Simulation summary

FeCo2Sn in P4/mmm was studied in SevenNet-0 (machine-learned potential) (remark: doubtful: it relaxed to a cell whose proportions differ from the given one's by over 8%), where its unit cell volume (Z = 1) equals 53.02 Å³ and its volume per atom equals 13.26 Å³. HfRhGe in Pnma was studied in r²SCAN, where its unit cell volume equals 196.1 Å³, its number of atoms in the cell equals 12 and its volume per atom equals 16.34 Å³. rhombohedral samarium oxyfluoride was studied in SevenNet-0 (machine-learned potential), where its unit cell volume (hexagonal axes, 18 atoms) equals 261.8 Å³ and its volume per atom equals 14.55 Å³. Ca2Co3Au in R-3m was studied in PBEsol, where its unit cell volume (hexagonal axes) equals 291.0 Å³, its number of atoms in the cell equals 18 and its volume per atom equals 16.17 Å³. Within optB88-vdW, NbRh2 in Cmmm is found to have a unit cell volume (12 atoms) of 183.0 Å³ and a volume per atom of 15.25 Å³. Within PET-OMat-S (machine-learned potential), Co12Ni3Pd in P-6m2 is found to have a unit cell volume of 177.9 Å³ and a number of atoms in the cell of 16. AgGa2AsS2 in I-4m2 was studied in r2SCAN+D4+SOC, where its unit cell volume equals 260.9 Å³ and its number of atoms in the cell equals 12. CaTiN2 in P3m1 was studied in r²SCAN, where its unit cell volume (4 atoms) equals 50.74 Å³. Within PBEsol, ferroelectric lithium niobate in R3c is found to have a unit cell volume (hexagonal axes) of 315.6 Å³, a number of atoms in the cell of 30 and a volume per atom of 10.52 Å³. Mg3Hg2SeTe4 in R3m was studied in HSE06, where its unit cell volume (hexagonal axes) equals 987.0 Å³ and its number of formula units Z equals 3. Ag2HgGeTe4 in I-4 was studied in LDA, where its unit cell volume (Z = 2) equals 486.3 Å³. AgSbSe2 in Pnma was studied in r²SCAN, where its unit cell volume (Z = 4) equals 436.4 Å³ and its volume per atom equals 27.27 Å³. Within r2SCAN+rVV10, TeO2 in Cmc21 is found to have a unit cell volume of 179.6 Å³, a number of atoms in the cell of 12 and a volume per atom of 14.97 Å³. Within PET-MAD-S 1.6 (machine-learned potential), Ba3CaTe2Se2 in Ima2 is found to have a unit cell volume of 1189 Å³ and a number of atoms in the cell of 32. Ga5P3As2 in I-4m2 was studied in GFN1-xTB (tight binding), where its unit cell volume equals 460.6 Å³, its number of atoms in the cell equals 20 and its volume per atom equals 23.03 Å³. Zr3GeO8 in I-42m was studied in HSE06, where its unit cell volume (Z = 2) equals 261.7 Å³.